Computed values

Within r2SCAN meta-GGA, Sc₂AsS [No. 129] is found to have a crystal density of 4.27 g/cm^3, an energy above the convex hull of competing phases of 18 meV atom⁻¹, an E_coh of 5.33 eV/atom and a DOS at EF of 0.36 per eV per atom. Within r2SCAN meta-GGA, Mg₃Co₄Ge₃ [No. 129] is found to have a crystal density of 5.91 g/cm^3, an energy above the convex hull of competing phases of 5 meV atom⁻¹, an E_coh of 3.75 eV/atom and a DOS at EF of 0.47 per eV per atom. RuIr₄ [No. 87] was studied in r2SCAN meta-GGA, where its crystal density equals 20.56 g/cm^3, its energy above the convex hull of competing phases equals 8 meV atom⁻¹, its E_coh equals 6.99 eV/atom and its DOS at EF equals 0.83 per eV per atom. Within r2SCAN+rVV10, a-Ta₀.₅₁Ti₀.₃₁Al₀.₁₈O₂.₁₇ (remark: a learned potential made the glass) is found to have a mass per unit volume of 5.932 g/cm^3, a Young modulus of 96.355 GPa, an average cation coordination number of 5.283, a mean nearest-neighbour bond distance of 1.918 angstrom and a per-atom formation energy of -3.121 eV/atom. ordered NiGe₀.₇₅Si₀.₂₅ [No. 11] was studied in r2SCAN meta-GGA, where its crystal density equals 7.71 g/cm^3, its energy above the convex hull of competing phases equals 21 meV atom⁻¹, its E_coh equals 4.67 eV/atom and its DOS at EF equals 0.27 per eV per atom. Within r2SCAN meta-GGA, ordered Sr₀.₈Ca₀.₂ [No. 166] is found to have a crystal density of 2.39 g/cm^3, a bulk modulus of elasticity of 13.1 GPa, a longitudinal elastic wave velocity (vl) of 2.95 km/s, a Debye sound velocity vD of 1.75 km/s and a Debye temperature TD of 137 K. thorium oxydifluoride [No. 59] was studied in r2SCAN meta-GGA, where its crystal density equals 9.394 g/cm^3, its mean nearest-neighbor separation equals 2.390 angstrom, its cell parameter a equals 3.915 angstrom, its unit-cell parameter b equals 4.706 angstrom, its c equals 5.488 angstrom and its mean bond length between the O site and its 16 nearest neighbours equals 2.873 angstrom. Measurements on ThOF2 (phase not stated) find a density of 9.1 g/cm³. Within r2SCAN meta-GGA, InRuO₄ [No. 60] is found to have a crystal density of 6.64 g/cm^3, an energy above the convex hull of competing phases of 1 meV atom⁻¹ and an E_coh of 4.71 eV/atom. Within r2SCAN meta-GGA, Co₃SnSi [No. 129] is found to have a crystal density of 7.77 g/cm^3, an energy above the convex hull of competing phases of 59 meV atom⁻¹, an E_coh of 4.55 eV/atom and a DOS at EF of 0.59 per eV per atom. Within r2SCAN meta-GGA, Zr₂Ge [No. 140] is found to have a crystal density of 7.047 g/cm^3, a mean nearest-neighbor separation of 2.807 angstrom, a cell parameter a of 6.668 angstrom, a c of 5.408 angstrom and a mean bond length between the Zr site and its 15 nearest neighbours of 3.249 angstrom. Within DFT (PBEsol), YCd₂ZnP₃ [No. 194] is found to have a crystal density of 5.25 g/cm^3 and an energy above the convex hull of competing phases of 37 meV atom⁻¹. Within r2SCAN meta-GGA, LaYPd₂ [No. 123] is found to have a crystal density of 7.937 g/cm^3, a mean nearest-neighbor separation of 3.059 angstrom, a cell parameter a of 3.576 angstrom, a c of 7.207 angstrom and a mean bond length between the Pd site and its 13 nearest neighbours of 3.264 angstrom.